Simulation summary

When BaLaV$_2$O$_6$ [#123] is calculated with r2SCAN, the total magnetic moment is 0.00 μB/formula unit.

We ran r2SCAN on In2Ga4O9 [C2/c] and found that its total magnetic moment is 0.00 μB/formula unit.

When LiZnCrF$_6$ [#163] is calculated with PBE+U, the total magnetic moment is 3.00 μB/formula unit.

We ran TM on BeMnO2 [I-42d] (remark: not the ground state) and found that its total magnetic moment is 5.0 μB/formula unit.

When MnIn$_2$AlO$_6$ [#146] is calculated with AM05 (remark: another spin order may be lower), the total magnetic moment is 4.0 μB/formula unit.

When CaO$_2$ (calcium dioxide) [#15] is calculated with r2SCAN, the total magnetic moment is 0.00 μB/formula unit.

We ran HSE06 on HgMnBr$_6$ [#12] (remark: another spin order may be lower) and found that its total magnetic moment is 3.00 μB/formula unit.

When LaNiBi [#216] is calculated with r2SCAN, the total magnetic moment is 0.00 μB/formula unit.

When MnNi$_2$ [#11] is calculated with r2SCAN (remark: doubtful: the cell isn't fully relaxed), the total magnetic moment is 0.11 μB/formula unit.

We ran r2SCAN on Ca$_3$Mn$_5$O$_{12}$ [#146] and found that its total magnetic moment is 0.00 μB/formula unit.

We ran r2SCAN on KNaMnS6 [R3] and found that its total magnetic moment is 0.00 μB/formula unit.

We ran r²SCAN+rVV10 on Al₂BiSe₅ [P1] and found that its total magnetic moment is 0.00 μB/formula unit.

We ran r2SCAN on Na$_8$TbPaMo$_8$O$_{32}$ [#82] (remark: 4f moments left out) and found that its total magnetic moment is 0.00 μB/formula unit.

We ran r2SCAN on LaCeNiPt [#38] (remark: the magnetic order is undecided) and found that its total magnetic moment is 1.2 μB/formula unit.

When CsRbIrClBr$_5$ [#44] is calculated with PBEsol (remark: another spin order may be lower), the total magnetic moment is 0.99 μB/formula unit.

When AgAlS$_2$ (silver thioaluminate) [#160] is calculated with r²SCAN+rVV10, the total magnetic moment is 0.00 μB/formula unit.